Simulation summary

Within r²SCAN, amorphous 81.9SiO2·6.4B2O3·11.7ZrO2 (remark: a learned potential made the glass) is found to have an ε(0) of 4.733.
Within r²SCAN, a-Si0.92Ca0.08O1.213N0.472 (remark: a learned potential made the glass) is found to have an ε(0) of 5.508.
Within r²SCAN, a-Si70H30 (at.%, density 1.919 g/cm³) (remark: a learned potential made the glass) is found to have an ε(0) of 10.8.
Within r²SCAN, amorphous 77.5SnO2·15.6Ga2O3·6.9ZnO (remark: a learned potential made the glass) is found to have an ε(0) of 13.730.
amorphous Sn51Ga30Hf19 oxide was studied in r²SCAN (remark: a learned potential made the glass), where its ε(0) equals 13.706.
Within r²SCAN, a-Ge11Si29Te60 (remark: a learned potential made the glass) is found to have an ε(0) of 11.714.
amorphous 66.7SiO2·25.8GeO2·7.5B2O3 was studied in r²SCAN (remark: a learned potential made the glass), where its ε(0) equals 4.279.
amorphous 69.3ZrO2·30.7Nb2O5 was studied in r²SCAN (remark: a learned potential made the glass), where its ε(0) equals 26.0.